When Mg on Sn's site in Mg2SnSiP4 in I-4 (in the growth that favours it most) is calculated with r²SCAN with HSE06 band edges (remark: further charges may be stable), the formation energy (E$_{F}$ = E$_{g}$/2) is 1.69 eV.
We ran r²SCAN+rVV10 with HSE06 band edges on a fluorine substitutional on selenium in Cu$_{2}$Al$_{2}$Te$_{3}$Se in C2, monoclinic (in the growth that favours it most) and found that its formation energy (E$_{F}$ = E$_{g}$/2) is 2.69 eV.
We ran r²SCAN with HSE06 band edges on a lanthanum vacancy in LaRhO$_{3}$ in Pnma, orthorhombic (in the growth that favours it most) and found that its formation energy (E$_{F}$ = E$_{g}$/2) is 2.26 eV.
We ran r²SCAN with HSE06 band edges on a phosphorus substitutional on nitrogen in Cs$_{2}$Pd(N$_{3}$)$_{4}$ in P2$_{1}$/c, monoclinic (site 4e at 0.16 0.68 0.63, in equilibrium with the phases into which the crystal would decompose) (remark: further charges may be stable) and found that its formation energy (E$_{F}$ = E$_{g}$/2) is 2.26 eV.